First-principles data

Crystal; Space group; System; Functional; Remark; Result
MgZr3Co2; P4/mmm; -; DFT-PBEsol; -; "density of states within about 0.2 eV of the Fermi level 1.005 states/eV per atom; spin polarisation near the Fermi level 0.99 %; shear modulus (Hill average) 36.78 GPa; Young's modulus (Hill average) 97.79 GPa; elastic constant C11 154.7 GPa; elastic constant C12 78.56 GPa"
Cs3Sn2(SO4)2Cl3; C2/m; -; DFT-HSE06; -; calculated band gap 4.0 eV
cubic SZO; Pm-3m, No. 221; (210)-oriented surface, top layer SrO, then ZrO2, from the bulk band edges; DFT-HSE06; -; surface electron affinity 0.0 eV
Rb2MnSiTe4; I-42m, No. 121; -; r2SCAN+rVV10; -; "mean Bader charge (Rb) 0.78 e; mean Bader charge (Mn) 0.97 e; mean Bader charge (Si) 0.86 e; mean Bader charge (Te) -0.84 e"
Mg6PtAg; R-3m, No. 166; -; DFT-r2SCAN; -; "states at the Fermi level per eV per atom of its element (Pt 5d) 0.14; states at the Fermi level per eV per atom of its element (Ag 4d) 0.021"
Ca3Pd7Ag2; C2/m; neutral Pd vacancy (7-fold site), 36-atom cell; rev-vdW-DF2; -; density of states within about 0.4 eV of the Fermi level 0.465 states/eV per atom
CsTlSnS3; P-1, No. 2; -; r2SCAN+rVV10; -; "mean Bader charge (Cs) 0.83 e; mean Bader charge (Tl) 0.60 e; mean Bader charge (Sn) 1.54 e; mean Bader charge (S) -0.99 e"
MnFe5Pt6; Cmmm, No. 65; -; DFT-r2SCAN; -; "states at Fermi level with spin-orbit coupling 0.50 per eV per atom; cohesive energy with spin-orbit coupling 5.13 eV/atom"
Immm CsS (011) with a P6_3/mmc Ti (0001) overlayer; -; -; r2SCAN+rVV10; this method failed a lab check: work of separation; work of separation 1.95 J/m²
massicot (lead(II) oxide); -; La on the Pb site, in the growth that favours it most; r2SCAN+rVV10 with HSE06 band edges; -; formation energy with Fermi level in mid gap 0.69 eV
amorphous Si95Al5 oxide; -; -; r2SCAN+rVV10; a learned potential made the glass; "density 2.244 g/cm³; Young's modulus 71.720 GPa; mean coordination of the cations 4.010; mean bond length 1.626 Å; formation energy -2.967 eV/atom"
Lu3ScO6; R-3; -; DFT-r2SCAN; -; "gap slope with pressure 22.6 meV/GPa; calculated gap slope with log volume -3.78 eV; calculated least direct gap slope with log volume -3.78 eV; hydrostatic bulk modulus 167 GPa"
K4Cu3Br10; I4/mmm, No. 139; -; r2SCAN+rVV10; -; net moment 0.0 μB/atom
cuspidine-type La4Ga2O9; -; hole transport; r2SCAN+SOC; The holes are so heavy that they may hop rather than move in bands, which the calculation assumes; "Seebeck coefficient at 300 K (doping 1e+18 per cm³) 763 μV/K; Seebeck coefficient at 300 K (doping 1e+19 per cm³) 565 μV/K; Seebeck coefficient at 300 K (doping 1e+20 per cm³) 367 μV/K; Seebeck coefficient at 300 K (doping 1e+21 per cm³) 174 μV/K"
C14H12Cl2N2O2Os; C2/c, No. 15; 189Os Mössbauer spectroscopy; r2SCAN+rVV10; -; isomer shift against a source of ¹⁸⁹Ir (Os) 0.25 mm/s
CoAgGe; P2_1/m, No. 11; -; DFT-r2SCAN; -; volume 15 Å³/atom